Computed values

crystal	symmetry	functional	result
NiSb	Fm-3m	DFT-r2SCAN	cell volume (8 atoms) 142.4 Å³
CuAu-ordered CuInS2	P-4m2	DFT-PBEsol	unit-cell volume (Z = 1) 83.16 Å³
Nb<sub>2</sub>Ir<sub>2</sub>GaBi	I-42d	DFT-HSE06	unit cell volume 462.9 Å³; number of formula units Z 4
Sc<sub>2</sub>TaNbO<sub>8</sub>	P2	DFT-PBE	cell volume V 142.2 Å³; number of atoms in the cell 12; volume per atom 11.85 Å³